DFT results

Ge1 Ni2 Zr2 in C2/c by r²SCAN → field gradient Vzz (Zr) -2.28 ×10²¹ V/m², field gradient's asymmetry (Zr) 0.72, quadrupole coupling size (Zr) 9.71 MHz, highest NQR line (Zr) 2.69 MHz, field gradient Vzz (Ni) -2.57 ×10²¹ V/m², field gradient's asymmetry (Ni) 0.28
Bi1 Sb1 Te3 in P2/m, Ti-on-Bi substitution (Ti_Bi) by HSE06 → transition level above valence band (+1/0) 0.06 eV, transition level below conduction band (+1/0) 0.58 eV
CaPo (calcium polonide) in P6_3/mmc by r2SCAN+rVV10 → density 5.99 g/cm³, cohesive energy 3.95 eV/atom; vs experiment: CaPo (halite type, Fm-3m): density 6.04 g/cm³
Tl4GeSb2Te in I-42m by r²SCAN → energy of formation 0.07 eV/atom